Ba3 Fe2 O7 (I4/mmm, no. 139); r²SCAN+U; Ba 5d contribution to N(E_F) in states per eV per Ba atom 0.012; Fe 3d contribution to N(E_F) in states per eV per Fe atom 0.17; O 2p contribution to N(E_F) in states per eV per O atom 0.23
Cu2Te3 (C2/m); r²SCAN+rVV10; computed band-gap energy 0.0 eV